Computed values

At the HSE level, lithium antimonide (Fm-3m) shows a unit-cell volume of 276.8 Å³, a number of atoms in the cell of 16 and a volume per atom of 17.30 Å³.

According to HSE, Cd3Pt4Al (I4/mmm) has a conventional cell volume of 261.9 Å³ and a number of formula units Z of 2.

According to r²SCAN, CdZn2HgTe4 (I-4) has a unit cell volume of 504.6 Å³ and a number of atoms in the cell of 16.

According to r2SCAN+rVV10, Rb2FeSe3 (Cmcm) has a unit-cell volume of 718.1 Å³, a number of formula units Z of 4 and a volume per atom of 29.92 Å³.

According to SevenNet-0 (machine-learned potential), AlTi4W5 (P4/mmm) (remark: doubtful: it relaxed to a cell whose proportions differ from the given one's by over 8%) has a volume of the conventional unit cell (10 atoms) of 157.1 Å³ and a volume per atom of 15.71 Å³.

According to r²SCAN, hcp Rb (P63/mmc) has a cell volume of 191.0 Å³, a number of atoms in the cell of 2 and a volume per atom of 95.50 Å³.

According to LDA, MgPb2SnTe4 (C2/m) has a cell volume of 483.4 Å³, a number of atoms in the cell of 16 and a volume per atom of 30.22 Å³.

At the HISS level, AlAs4In5Sb2 (P3m1) shows a unit-cell volume (Z = 1) of 347.4 Å³.

According to GGA-PBEsol, Fe3Ni3Pt (I4mm) (remark: doubtful: it relaxed to a cell whose proportions differ from the given one's by over 8%) has a unit-cell volume (Z = 2) of 162.1 Å³ and a volume per atom of 11.58 Å³.

At the r2SCAN+rVV10 level, AcAuSb2 (P4/nmm) shows a cell volume of 223.4 Å³, a number of formula units Z of 2 and a volume per atom of 27.92 Å³.

At the r²SCAN level, manganese dicyanamide (P4_2/mnm) (remark: not the ground state) shows a unit-cell volume (22 atoms) of 360.9 Å³.

According to r2SCAN+U, CuNi3O4 (I4/mmm) has a unit cell volume (16 atoms) of 146.7 Å³ and a volume per atom of 9.170 Å³.